We ran r²SCAN on non-crystalline silicon calcium oxynitride (Si0.62Ca0.38O0.76N0.573) (remark: a learned potential made the glass) and found that its static relative permittivity is 9.553. We ran r²SCAN on non-crystalline Zn0.73W0.14Ga0.13O1.34 (remark: a learned potential made the glass) and found that its static relative permittivity is 15.668. We ran r²SCAN on non-crystalline La0.46Nb0.4Al0.14O1.9 (remark: a learned potential made the glass) and found that its static relative permittivity is 18.971. We ran r²SCAN on amorphous Al72B23Ca5 oxide (remark: a learned potential made the glass) and found that its static relative permittivity is 7.598. We ran r²SCAN on non-crystalline Ti0.41Sc0.28Hf0.22Al0.09O1.81 (remark: a learned potential made the glass) and found that its static relative permittivity is 21.9. We ran r²SCAN on amorphous Si95La5 oxynitride with 79% N (remark: a learned potential made the glass) and found that its static relative permittivity is 9.072.